Simulation summary

With r²SCAN, we obtain for the (010) surface of Ca2Pd2Bi [Immm] a surface energy of 0.83 J/m².
Calculations on C vacancy in ZnC6H2O4N2·2H2O [P-1] (site 2i at 0.09 0.88 0.38) with r2SCAN+rVV10 with HSE06 band edges yield a unpaired electrons (charge +1) of 1 and a unpaired electrons (charge 0) of 0.00.
Calculations on MgZr5Ru6 [Immm] with r²SCAN yield a shear modulus of 87.4 GPa, a Young's modulus of 227 GPa, a Poisson ratio of 0.30, a density of 8.90 g/cm³, a hydrostatic bulk modulus of 185 GPa and a universal anisotropy index of 0.27.
Calculations on TiMg2GeO6 [R3, no. 146] with HSE06 yield a computed least direct gap of 5.08 eV and a computed band gap with spin-orbit coupling of 5.02 eV.